Calculated properties

[DFT-LDA] Ge3Sn [#156]: unit cell volume = 199.5 Å³, number of atoms in the cell = 8, volume per atom = 24.94 Å³
[GGA-PBE] In2AlPSb2 [C2/m]: unit cell volume (24 atoms) = 642.4 Å³
[SG4] Al2Te3 [#109]: unit cell volume (20 atoms) = 683.7 Å³
[SevenNet-l3i5 (machine-learned potential)] Sn2OF5 [#12]: unit cell volume (32 atoms) = 482.2 Å³
[r2SCAN+rVV10] MgCaSrP2 [#36]: unit cell volume = 492.4 Å³, number of formula units Z = 4, volume per atom = 24.62 Å³
[r²SCAN] Mn3YBa2O8 [#123]: unit cell volume = 176.5 Å³, number of formula units Z = 1, volume per atom = 12.61 Å³
[CHGNet 0.3.0 (machine-learned potential)] Ga2ZnSe4 [#227]: unit cell volume (Z = 8) = 1250 Å³, volume per atom = 22.33 Å³
[r²SCAN] VRb2OF5 [#44]: unit cell volume (18 atoms) = 403.6 Å³, volume per atom = 22.42 Å³
[r2SCAN+rVV10] TcNbPbKO6 [#46]: unit cell volume (Z = 4) = 578.4 Å³, volume per atom = 14.46 Å³
[r²SCAN] Mo3KSe3 [#176]: unit cell volume (Z = 2) = 328.0 Å³
[GGA-PBEsol] MgAgEu2 [#38]: unit cell volume = 230.2 Å³, number of atoms in the cell = 8
[PET-OMAD-S (machine-learned potential)] WV3 [#225]: unit cell volume (Z = 4) = 217.8 Å³
[r²SCAN] Fe3LaBa2O9 [#164]: unit cell volume = 181.8 Å³, number of formula units Z = 1, volume per atom = 12.12 Å³
[EAM (force field)] CuAgTi4 [#123]: unit cell volume = 101.0 Å³, number of formula units Z = 1
[r²SCAN] InTlZn3Se6 [#146]: unit cell volume (hexagonal axes, Z = 3) = 857.6 Å³, volume per atom = 25.99 Å³
[r²SCAN] CrLi2S2Cl [#166]: unit cell volume (hexagonal axes) = 288.5 Å³, number of atoms in the cell = 18
[r2SCAN+rVV10] MgSnO2 [P4mm]: unit cell volume = 69.18 Å³, number of formula units Z = 1, volume per atom = 17.30 Å³
[r2SCAN+U] Fe2EuLaO6 [#31]: unit cell volume (Z = 2) = 238.6 Å³, volume per atom = 11.93 Å³
[GFN1-xTB (tight binding)] In5PAs3Sb [#160]: unit cell volume (hexagonal axes) = 867.5 Å³, number of atoms in the cell = 30, volume per atom = 28.92 Å³
[PET-OMat-S (machine-learned potential)] AgSrAs [#194]: unit cell volume (Z = 2) = 153.4 Å³, volume per atom = 25.57 Å³
[GGA-PBE] LiGd2AsO6 [P21/c]: unit cell volume (20 atoms) = 227.2 Å³, volume per atom = 11.36 Å³
[MACE-MPA-0 (machine-learned potential)] Ir5TaV4 [#123]: unit cell volume (Z = 1) = 142.9 Å³
[PET-OMAD-S (machine-learned potential)] Sn2Pb3MgTe6 [#12]: unit cell volume (24 atoms) = 752.3 Å³
[MS2] rock-salt SrS [#225]: unit cell volume = 219.4 Å³, number of atoms in the cell = 8